First-principles data

Crystal; Space group; Case; Theory; Result
AgScSnSe4; Imma; T = 300 K; r²SCAN+rVV10; "upper cut-off frequency enclosing 50% of the integrated spectral thermal conductivity κ(ω) 26 cm⁻¹; upper cut-off frequency enclosing 90% of the integrated spectral thermal conductivity κ(ω) 99 cm⁻¹"
ZrCrFe; C2/m; -; r²SCAN; formation enthalpy 0.01 eV atom⁻¹